DFT results

## Cs4BaI6 in I4/mmm
r2SCAN+rVV10 results
unit cell volume: 1024 Å³
number of atoms in the cell: 22